Q: What does r²SCAN give for CaPdIn (P-62m)?
A: The elastic constant C11 is 95.6 GPa, the elastic constant C12 is 55.9 GPa, the elastic constant C13 is 60.7 GPa, the elastic constant C33 is 76.1 GPa and the elastic constant C44 is 36.5 GPa.

Q: What does r²SCAN give for Sc4Mg5Ni2 (P2/m)?
A: The elastic constant C46 is -3.2 GPa.